Computed values

With DFT (r2SCAN), we obtain for hexagonal Ga3NiMg3Ge2 [P-62m, no. 189] a ⟨q_Bader⟩(Mg) of 1.61 e, a ⟨q_Bader⟩(Ni) of -1.19 e, a ⟨q_Bader⟩(Ga) of -0.11 e and a ⟨q_Bader⟩(Ge) of -1.65 e. Calculations on LiAg2SbS4 [I-4] with PET-OMat-S (machine-learned potential) yield a cell volume per atom of 24 Å3/atom. With DFT (r2SCAN), we obtain for orthorhombic Bi3Rh2La [Pmc21, no. 26] a CIE L* of 77, a CIE 1976 a* coordinate of -3, a CIE b* of 3 and a C* of 4. Calculations on rhombohedral Ga2Mg3Se6 [R3, no. 146] with r2SCAN+rVV10 yield a gallium 4s occupation number per atom of 1.0, a VBM-referenced center of mass of the occupied Ga 4s partial DOS of -7.13 eV, a gallium 4p occupation number per atom of 1.7, a selenium 4p occupation number per atom of 4.9 and a VBM-referenced center of mass of the occupied Se 4p partial DOS of -2.06 eV. With DFT (r2SCAN), we obtain for CoCr2Se4 [C2/m] a bulk modulus divided by modulus of rigidity of 1.62, a speed of sound (longitudinal) of 4.53 km s⁻¹, a transverse sound velocity of 2.64 km s⁻¹, a vm of 2.92 km s⁻¹, a Debye temp. of 326 K and a minimum lattice thermal conductivity of 0.77 W/mK. With DFT (r2SCAN), we obtain for the (110) face of cubic Co5NiS8 [F-43m, no. 216] (terminated by a half-occupied layer of S over a half-occupied layer of Co, a half-occupied layer of S and NiCo3S4) a surface energy per unit area of 1.1 J/m2. Calculations on Sr6Au(CN2)2N3 [P21212] with DFT (r2SCAN) yield a formation energy of -0.9 eV per atom. With r2SCAN+rVV10 shifted to the HSE06 gap, we obtain for monoclinic C12H14N2NiO4 [C2/c, no. 15] a n (E ∥ b, λ = 589 nm) of 1.65, a refractive index approximately perpendicular to (001) at a wavelength of 589 nm of 1.72 and a refractive index for 589 nm light polarised at an angle of 8° to the a-axis of 1.79. With r2SCAN+rVV10, we obtain for triclinic C4H6N4O4 [P-1, no. 2] a hole effective mass at 10° from [01−1] of 4.3 mₑ and a hole effective mass at 23° from [011] of 16 mₑ. With DFT (r2SCAN), we obtain for tetragonal In2BeS4 [I-42m, no. 121] (absolute temperature 300 K) a third-order force as a percentage of the second-order force for classical thermal displacements of 18, a percentage share of four-phonon interactions in the scattering of heat-conducting phonons of 8 and a 100 × κC/(κP + κC) of 1. Calculations on a neutral sodium-on-bismuth antisite defect (NaBi) in rhombohedral BiSc2NaO6 [R3, no. 146] (40 atoms per supercell) with r2SCAN0 yield a theoretical E_LUMO − E_HOMO of 0.000 eV, a net spin magnetisation per cell of 4 μB and a largest local magnetic moment (spin contribution) of 0.758 μB. Calculations on TaAu3 [Pmmn] with DFT (r2SCAN) yield a cell volume per atom of 17 Å3/atom. With DFT (PBEsol), we obtain for tetragonal Cu6MnTa [P4/mmm, no. 123] a magnetization M of 0.5 Bohr magnetons per atom. With DFT (r2SCAN), we obtain for tetragonal Ag6BaGe2 [P4/mmm, no. 123] a mean Bader atomic volume of barium of 25.7 Å³, a mean Bader atomic volume of silver of 19.2 Å³ and a mean Bader atomic volume of germanium of 22.1 Å³. With r2SCAN, against HSE06's band edges, we obtain for an interstitial sodium atom (Na_i) in monoclinic Zr3Ca2O8 [C2/m, no. 12] a depth of the donor charge transition level from the CBM of 0.61 eV and a depth of the defect's deepest level from the nearer band edge of 0.61 eV. With PBEsol with spin–orbit coupling, we obtain for orthorhombic ScTe2 [Immm, no. 71] an EPC constant λ of 0.41, a relative contribution of the three lowest phonon branches to λ of 24 %, a superconducting transition temperature of 0.26 K, an anisotropic Tc of 0.29 K, a McMillan superconducting critical temperature of 0.31 K and a superconducting transition temperature from the Allen–Dynes formula of 0.32 K.